Computed values

| crystal | space group | case | method | remark | result |
|---|---|---|---|---|---|
| beta-Si3N4 | P63/m | interstitial H | PBE0 | - | transition level above valence band (+1/-1) 3.71 eV |
| tellurium-oxygen glass (33.3 at.% Te and 66.7 at.% O) | - | point defect Mo_Te, mean of the individual site values | HSE | this method failed its lab check; a learned potential made the glass | transition level above valence band (+2/0) 2.28 eV; transition level below conduction band (+2/0) 1.64 eV; transition level above valence band (+1/-1) 2.48 eV; transition level below conduction band (+1/-1) 1.44 eV; transition level above valence band (+2/-1) 2.41 eV; transition level below conduction band (+2/-1) 1.51 eV |
| Zn2SnSiAs4 | I-4 | point defect Ce_Zn, 2c site (0, 0.5, 0.25) | r2SCAN with HSE06 band edges | further charges may be stable | transition level above valence band (+1/-1) 1.22 eV; transition level below conduction band (+1/-1) 0.14 eV |
| zinc-blende BN | - | Mg_B-Mg_B pair | HSE | - | transition level above valence band (0/-1) 0.58 eV; transition level below conduction band (0/-1) 5.22 eV; transition level above valence band (-1/-2) 1.90 eV; transition level below conduction band (-1/-2) 3.89 eV |
| monoclinic YNbO4 | - | point defect Fe_Nb | HSE | - | transition level above valence band (-2/-3) 4.52 eV; transition level below conduction band (-2/-3) 0.72 eV |
| BiVO4 | Pbcn | Cl on O's site, site 8d at 0.15 0.31 0.04 | HSE | - | transition level above valence band (+1/0) 2.17 eV; transition level below conduction band (+1/0) 1.56 eV |
| lanthanum-oxygen glass (40 at.% La and 60 at.% O) | - | point defect Yb_La, mean of the individual site values | r²SCAN | the same calculation in HSE06 failed its lab check; a learned potential made the glass | transition level above valence band (+1/0) 0.12 eV; transition level above valence band (0/-1) 2.75 eV |
| α-quartz SiO2 | P3221 | Ga on Si's site next to interstitial Na | HSE | the host may rearrange around Ga_Si–Na_i(-2); Ga_Si–Na_i(-2) may not be converged; some electrons of Ga_Si–Na_i(-2) may be the host's own | transition level above valence band (0/-2) 7.14 eV; transition level below conduction band (0/-2) 0.64 eV |